DFT results

crystal, symmetry, method, result
monoclinic Bi₃InSn₂Se₈, C2/m, r2SCAN+rVV10, average on-site harmonic force constant for bismuth 88 N/m; average on-site harmonic force constant for indium 85 N/m; average on-site harmonic force constant for tin 65 N/m; average on-site harmonic force constant for selenium 78 N/m
gamma-titanium monohydride, P4₂/mmc, r²SCAN, average on-site harmonic force constant for titanium 172 N/m; average on-site harmonic force constant for hydrogen 106 N/m
theta-TaN, P-6m2, r²SCAN, average on-site harmonic force constant for tantalum 488 N/m; average on-site harmonic force constant for nitrogen 260 N/m
tetragonal BaNd₂PtO₅, P4/mbm, r²SCAN, average on-site harmonic force constant for barium 71 N/m; average on-site harmonic force constant for neodymium 216 N/m; average on-site harmonic force constant for platinum 431 N/m; average on-site harmonic force constant for oxygen 165 N/m